Formula  Space group  Functional  Conventional cell volume [Å³]  Number of formula units Z
Ni4Co4Si3Ge  Pm  PET-OMat-S (machine-learned potential)  132.3  1